First-principles data

MgVO2 (space group R-3m) was studied in r2SCAN+U, where its volume of the conventional unit cell (hexagonal axes, 12 atoms) equals 115.9 Å³. Within PBE, CsRuP (space group P4/nmm) is found to have a volume of the conventional unit cell (Z = 2) of 204.3 Å³. Within MACE-MPA-0 (machine-learned potential), sodium tin trichloride (NaSnCl3) (space group Cm) is found to have a volume of the conventional unit cell of 313.1 Å³ and a number of formula units Z of 2. TlPrTe2 (space group R-3m) was studied in r2SCAN+rVV10, where its volume of the conventional unit cell (hexagonal axes) equals 438.4 Å³, its number of atoms in the cell equals 12 and its volume per atom equals 36.53 Å³. CsNdTeSe (space group R3m) was studied in r2SCAN, where its volume of the conventional unit cell (hexagonal axes) equals 460.1 Å³ and its number of atoms in the cell equals 12. Within r2SCAN+rVV10, ordered Sn0.2Ge0.4Si0.4 (space group C2/m) is found to have a volume of the conventional unit cell (20 atoms) of 468.0 Å³. Within r2SCAN, MgOs2O6 (space group P4_2/mnm) is found to have a volume of the conventional unit cell (18 atoms) of 194.4 Å³ and a volume per atom of 10.80 Å³. Hf5O2N5 (space group Cm) was studied in r2SCAN, where its volume of the conventional unit cell (24 atoms) equals 278.4 Å³. TaMn (space group I4_1/amd) was studied in r2SCAN, where its volume of the conventional unit cell (48 atoms) equals 735.4 Å³ and its volume per atom equals 15.32 Å³. Within PET-MAD-S 1.6 (machine-learned potential), germanium monotelluride (GeTe) (space group Cmcm) is found to have a volume of the conventional unit cell (8 atoms) of 216.9 Å³. Within MACE-MPA-0 (machine-learned potential), Ta3W2C5 (space group Immm) is found to have a volume of the conventional unit cell of 218.4 Å³ and a number of atoms in the cell of 20. Al4PAsSb2 (space group I-42m) was studied in MS2, where its volume of the conventional unit cell equals 404.1 Å³ and its number of formula units Z equals 2.